First-principles data

crystal, symmetry, system, method, remark, mean electron mass [m_e]
AgZnNbO4, I-4, "+1.5% biaxial strain parallel to (001), zero out-of-plane strain", DFT-PBEsol, -, 0.63
ordered Ga0.25Al0.5In0.25As0.5P0.25Sb0.25, Pm, -, DFT (r2SCAN), -, 0.08
Cu2CaGeTe4, I-42m, -, DFT-PBEsol, -, 0.46
IrAsTe, Pmn21, -, DFT (r2SCAN), doubtful: the gap is so narrow that the bands may be inverted, 0.39